Ba7Ru4O15Cl2 [R-3m] by r2SCAN meta-GGA -> B/G 2.40, longitudinal wave velocity 4.41 km s⁻¹, shear wave velocity 2.28 km s⁻¹, mean acoustic wave velocity 2.56 km s⁻¹, Debye temp. 290 K, κ_min 0.73 W/(m K)
In3AgCu2Y2Ca [#38] by r2SCAN meta-GGA (remark: metallic, and in good metals electrons carry most of the heat) -> B/G 1.95, longitudinal wave velocity 4.24 km s⁻¹, shear wave velocity 2.34 km s⁻¹, mean acoustic wave velocity 2.61 km s⁻¹, Debye temp. 277 K, κ_min 0.63 W/(m K)
C8H18Cd2Cl4N2O6 [#14] by r2SCAN+rVV10 -> B/G 2.54, longitudinal wave velocity 3.94 km s⁻¹, shear wave velocity 2.00 km s⁻¹, mean acoustic wave velocity 2.24 km s⁻¹, Debye temp. 306 K, κ_min 0.93 W/(m K)
fluorite-type ytterbium dihydride by r2SCAN meta-GGA (remark: metallic, and in good metals electrons carry most of the heat) -> B/G 1.23, longitudinal wave velocity 3.82 km s⁻¹, shear wave velocity 2.39 km s⁻¹, mean acoustic wave velocity 2.63 km s⁻¹, Debye temp. 344 K, κ_min 0.92 W/(m K)
ZrPdTe2 [#156] by r2SCAN+rVV10 -> B/G 2.56, longitudinal wave velocity 2.98 km s⁻¹, shear wave velocity 1.51 km s⁻¹, mean acoustic wave velocity 1.69 km s⁻¹, Debye temp. 166 K, κ_min 0.36 W/(m K)
TiMnMg2N4 [#10] by r2SCAN meta-GGA -> B/G 1.26, longitudinal wave velocity 9.86 km s⁻¹, shear wave velocity 6.13 km s⁻¹, mean acoustic wave velocity 6.75 km s⁻¹, Debye temp. 952 K, κ_min 2.8 W/(m K)
C13H28N2O13 [#1] by r2SCAN+rVV10 -> B/G 3.62, longitudinal wave velocity 4.33 km s⁻¹, shear wave velocity 1.95 km s⁻¹, mean acoustic wave velocity 2.20 km s⁻¹, Debye temp. 330 K, κ_min 1.2 W/(m K)
Lu2FeC4 [Ibam] by r2SCAN meta-GGA (remark: metallic, and in good metals electrons carry most of the heat) -> B/G 2.15, longitudinal wave velocity 5.44 km s⁻¹, shear wave velocity 2.91 km s⁻¹, mean acoustic wave velocity 3.25 km s⁻¹, Debye temp. 423 K, κ_min 1.2 W/(m K)
Ir4Ni5 [#139] by r2SCAN meta-GGA (remark: metallic, and in good metals electrons carry most of the heat) -> B/G 1.99, longitudinal wave velocity 5.25 km s⁻¹, shear wave velocity 2.88 km s⁻¹, mean acoustic wave velocity 3.21 km s⁻¹, Debye temp. 413 K, κ_min 1.1 W/(m K)
TiNaRbO3 [#15] by r2SCAN meta-GGA -> B/G 3.12, longitudinal wave velocity 5.06 km s⁻¹, shear wave velocity 2.40 km s⁻¹, mean acoustic wave velocity 2.70 km s⁻¹, Debye temp. 327 K, κ_min 0.91 W/(m K)
In4Ni2LaCa [#38] by r2SCAN meta-GGA (remark: metallic, and in good metals electrons carry most of the heat) -> B/G 2.19, longitudinal wave velocity 3.91 km s⁻¹, shear wave velocity 2.08 km s⁻¹, mean acoustic wave velocity 2.33 km s⁻¹, Debye temp. 247 K, κ_min 0.57 W/(m K)
NiRh4CuIn2 [P4/mmm] by r2SCAN meta-GGA (remark: metallic, and in good metals electrons carry most of the heat) -> B/G 2.95, longitudinal wave velocity 5.03 km s⁻¹, shear wave velocity 2.43 km s⁻¹, mean acoustic wave velocity 2.73 km s⁻¹, Debye temp. 333 K, κ_min 0.92 W/(m K)